| Formula | Symmetry | Theory | Result |
|---|---|---|---|
| Ca$_4$N$_2$ClF | R$\bar{3}$m, No. 166 | r²SCAN | unit cell volume (hexagonal axes, 24 atoms) 409.7 Å³ |
| Ba2Ir3O9 | I23 | r²SCAN | unit cell volume (Z = 4) 845.0 Å³ |
| Ca$_2$Sr$_2$SiGe | Imma, No. 74 | SevenNet-l3i5 (machine-learned potential) | unit cell volume 765.5 Å³; number of formula units Z 4 |
| SrNbB$_2$O$_6$ | P$\bar{1}$, No. 2 | r²SCAN | unit cell volume (Z = 1) 119.7 Å³ |
| TiZrO4 | I41/a | GGA-PBEsol | unit cell volume 255.1 Å³; number of atoms in the cell 24 |
| Pr$_2$LiSbO$_6$ | P2$_1$/c, No. 14 | r²SCAN | unit cell volume 254.2 Å³; number of atoms in the cell 20 |
| AgInS$_2$O$_8$ | C2/m, No. 12 | HSE | unit cell volume 347.3 Å³; number of formula units Z 2; volume per atom 14.47 Å³ |
| BaSrTi$_2$O$_6$ (BST 50/50) | Cm, No. 8 | SevenNet-l3i5 (machine-learned potential) | unit cell volume 258.8 Å³; number of atoms in the cell 20 |
| MnF3 | P21/c | r2SCAN+U | unit cell volume 207.7 Å³; number of atoms in the cell 16 |
| L12 AuAg$_3$ | - | EAM (force field) | unit cell volume 67.25 Å³; number of atoms in the cell 4 |
| Ga$_6$Sr$_4$O$_{13}$ | I$\bar{4}$3m, No. 217 | GGA-PBEsol | unit cell volume 790.7 Å³; number of formula units Z 2 |
| Ca$_3$WO$_6$ (tricalcium tungstate) | P2$_1$/c, No. 14 | revTPSS | unit cell volume 258.4 Å³; number of atoms in the cell 20; volume per atom 12.92 Å³ |